First-principles data

Task: estimate the r²SCAN result for Cu3Ag2Zn4 (space group C2/m, No. 12).
Answer: energy above the ground-state hull 69 meV/atom, atomization energy per atom 2.61 eV per atom, electronic density of states at the Fermi level N(EF) 0.26 per eV per atom, band value of the electronic specific heat coefficient 5.49 mJ/(mol K²) and ρ 8.97 g/cm³

Task: estimate the r2SCAN+rVV10 result for RaUAs2 (space group R-3m, No. 166).
Answer: energy above the ground-state hull 0.0 meV/atom, atomization energy per atom 4.60 eV per atom, electronic density of states at the Fermi level N(EF) 0.60 per eV per atom, band value of the electronic specific heat coefficient 5.64 mJ/(mol K²), ρ 8.09 g/cm³ and formation energy with SOC -1.162 eV per atom

Q: What does r²SCAN give for Y2ZrAlN (space group P4/mmm, No. 123)?
A: The energy above the ground-state hull is 88 meV/atom, the atomization energy per atom is 5.44 eV per atom, the electronic density of states at the Fermi level N(EF) is 0.54 per eV per atom, the band value of the electronic specific heat coefficient is 6.35 mJ/(mol K²) and the ρ is 5.09 g/cm³.

Task: estimate the r²SCAN result for Ni6IrPd (space group P4/mmm, No. 123).
Answer: energy above the ground-state hull 32 meV/atom, atomization energy per atom 4.87 eV per atom, electronic density of states at the Fermi level N(EF) 1.13 per eV per atom, band value of the electronic specific heat coefficient 21.28 mJ/(mol K²), ρ 11.55 g/cm³ and formation energy with SOC 0.020 eV per atom